DFT results

crystal & symmetry & system & functional & remark & result & experiment \\
\hline
rhombohedral Ga$_2$O$_3$(0001) with a cubic CoSi$_2$(111) overlayer & - & - & r2SCAN+rVV10 with HSE06 band edges & this method failed a lab check: a barrier's change between two metals on one substrate & n-type Schottky barrier height 0.59 eV; p-type Schottky barrier height 4.04 eV & - \\
1L-PbI$_2$/1L-SbI$_3$ & - & - & r2SCAN+rVV10 & - & interlayer binding energy 8.55 meV Å⁻²; van der Waals gap 3.772 Å & - \\
NaReO4 & P21/c & - & r2SCAN+rVV10 & - & theoretical density 5.04 g/cm^3; formation energy with respect to competing phases 21 meV atom⁻¹; energy of cohesion 5.40 eV atom⁻¹ & NaReO4 (I41/a): density 5.24 g/cm³ \\
amorphous Si–Mg–B–O (23.9 at.% Si, 10.8 at.% Mg, 2.6 at.% B and 62.6 at.% O) & - & - & DFT-r2SCAN & a learned potential made the glass & static dielectric constant 5.752 & - \\
zircon-type VYO$_4$ & - & O self-interstitial & r2SCAN with HSE06 band edges & - & no-phonon line energy for hole trapping by the defect in charge state -2 3.15 eV; relaxation energy for hole capture in charge state -2 1.25 eV; PL band maximum ħω_max for radiative capture of a VBM hole in charge state -2 1.91 eV; emission linewidth at room temperature for hole capture by the -2 charge state 0.66 eV & - \\
Ni$_2$MgGe & P6$_3$/mmc, #194 & - & DFT-r2SCAN & - & shortest Ni–Ge bond length 2.37 Å; shortest Mg–Ni bond length 2.61 Å & - \\
pyrophyllite dehydroxylate (Al$_2$Si$_4$O$_{11}$) & - & electrons & r2SCAN + SOC & - & (S²σ/τ)_max at room temperature 3.0 ×10¹⁰ W/(m K² s); (S²σ/τ)_max at T = 600 K 8.3 ×10¹⁰ W/(m K² s); (S²σ/τ)_max at T = 900 K 15 ×10¹⁰ W/(m K² s) & - \\
FeMgTeO$_6$ & P312, #149 & - & r2SCAN+U and HSE06 & signs depend on the cell's orientation & d14 coefficient 3.5 pC/N; d22 coefficient -3.1 pC/N & - \\
Ti3O5(SeO3) & P1 & holes & HSE06 + SOC & - & thermoelectric power (TEP) at 900 K with doping of 1e+18 per cubic centimetre 785 μV K⁻¹; thermoelectric power (TEP) at 900 K with doping of 1e+19 per cubic centimetre 586 μV K⁻¹; thermoelectric power (TEP) at 900 K with doping of 1e+20 per cubic centimetre 388 μV K⁻¹; thermoelectric power (TEP) at 900 K with doping of 1e+21 per cubic centimetre 187 μV K⁻¹ & - \\
NaGdPo2 & R-3m & - & r2SCAN+rVV10 & - & average net Bader charge per Na atom 0.85 e; average net Bader charge per Gd atom 1.70 e; average net Bader charge per Po atom -1.27 e & - \\
Sr2NpSe4 & Pbam & - & r2SCAN+rVV10 & - & net spin moment 0.00 μ_B/atom & - \\
LiBTeO$_5$ & P$\bar{1}$, #2 & - & DFT-r2SCAN & - & bulk elastic modulus 139 GPa & - \\